First-principles data

r2SCAN run on Pt3Sb on ZrO2 (remark: a learned potential made the glass; this method failed a lab check: effective work function on HfO₂) finished: effective workfunction Φ_eff = 4.757 eV
r2SCAN run on Ir on Al2O3 (remark: a learned potential made the glass; this method failed a lab check: effective work function on HfO₂) finished: effective workfunction Φ_eff = 4.862 eV
r2SCAN run on W3Be on amorphous ZrO2 (remark: a learned potential made the glass; this method failed a lab check: effective work function on HfO₂) finished: effective workfunction Φ_eff = 4.048 eV
r2SCAN run on TaSi3 on HfO2 (remark: a learned potential made the glass; this method failed a lab check: effective work function on HfO₂) finished: effective workfunction Φ_eff = 3.984 eV